Simulation summary

trigonal HfSiC2 (space group No. 156) was studied in GGA-PBE, where its conventional cell volume (Z = 4) equals 212.2 Å³.